DFT results

ZnBeSe2 in Pmn21 by HSEsol => calculated Eg 3.31 eV
BeNiHfS4 in I4/mcm by r2SCAN+rVV10 => calculated Eg 0.96 eV
TiPt2S2Se4 in P3m1, at 2 GPa by HSE06+D3(BJ) => calculated Eg 0.00 eV
Cs3NaCr2O8 in P-3m1 by HSE06 => calculated Eg 4.49 eV
β-potassium sulfate by PBE => calculated Eg 5.18 eV
Tl2CuPdCl6 in I4/mmm by HSE06 => calculated Eg 0.00 eV
La2AsN in P2/c by HSE06 => calculated Eg 0.74 eV
LiAgTiF6 in P-31c by r²SCAN => calculated Eg 2.57 eV
CoNi4Rh2Ir in P2/m by HSE06 => calculated Eg 0.00 eV
Rb2Cd2SeS2 in C2/m by HSE06 => calculated Eg 1.78 eV
CuAl3As2Se2 in P-4m2 by HSE06 => calculated Eg 2.07 eV
MgGaTiO4 in P4122 by HSE06 => calculated Eg 2.50 eV